Computed values

cadmium zinc telluride (Cd$_2$ZnTe$_3$) (P3m1), +0.5% isotropic strain within the (0001) plane by hybrid DFT (HSE06) -> computed E$_g$ (direct) 1.541 eV, strain energy per atom 0.397 meV per atom, mean in-plane stress σ$_∥$ (positive = tensile) 0.381 GPa
KAg3ZnC6N6 (P312), on the lattice of KAg3CdC6N6 by hybrid DFT (HSE06) -> computed E$_g$ (direct) 4.116 eV
silicon carbide (Imm2), -1.6% isotropic strain within the (100) plane by LC-ωPBE -> computed E$_g$ (direct) 7.752 eV [experimental value: unstrained SiC (3C, F-43m): smallest direct gap 6.0 eV (298 K)]
magnesium zinc selenide (MgZn$_3$Se$_4$) (P-43m) by HISS+SOC -> computed E$_g$ (direct) 2.937 eV, hole conductivity effective mass (directional harmonic mean) 0.337 mₑ, Voigt–Reuss–Hill shear modulus 27.00 GPa, VRH Young's modulus 70.87 GPa, C$_{11}$ 85.48 GPa, C$_{12}$ 51.61 GPa